DFT results

crystal, symmetry, theory, result
triclinic Li2Si3GeAs6, P1, PET-MAD-S 1.6 (machine-learned potential), cell volume (12 atoms) 263.4 Å³
tetragonal barium aluminum niobate, P4/mmm, PBE, cell volume 132.5 Å³; number of formula units Z 1
CoAlSi, P21/m, mBEEF, cell volume (6 atoms) 78.69 Å³
orthorhombic Ta2W3Ge2Si8, Fmm2, MACE-MPA-0 (machine-learned potential), cell volume 847.3 Å³; number of formula units Z 4
WN, P63mc, r²SCAN, cell volume (Z = 2) 46.67 Å³; volume per atom 11.67 Å³
monoclinic Sr2Zn2In2GaPb3, C2, PBEsol, cell volume 535.8 Å³; number of atoms in the cell 20
monoclinic TeSe2, C2/m, rVV10, cell volume 171.5 Å³; number of atoms in the cell 6
tetragonal In-Ga-Al compound InGa3Al, I4mm, r²SCAN, cell volume 202.8 Å³; number of formula units Z 2